{"compound": "Cs4AgBr3", "space_group": "Cmmm", "method": "r²SCAN+rVV10", "average QTAIM atomic volume of Cs [Å^3]": 42.1, "average QTAIM atomic volume of Ag [Å^3]": 54.6, "average QTAIM atomic volume of Br [Å^3]": 49.3}
{"compound": "hexagonal AuC2PTi4", "space_group": "No. 187", "method": "r²SCAN", "ρλ figure of merit along the worst transport axis [×10⁻¹⁶ Ω m²]": 40.0}